Computed values

[r2SCAN meta-GGA] trigonal Tm15H4O15F11 (P3m1): density = 9.00 g/cm³, energy above competing phases = 40 meV/atom
[r2SCAN meta-GGA] tetragonal zirconium tantalum nitride ZrTa4N (I4/mmm): density = 13.95 g/cm³, energy above competing phases = 15 meV/atom, cohesive energy = 7.69 eV/atom, states at Fermi level = 0.76 per eV per atom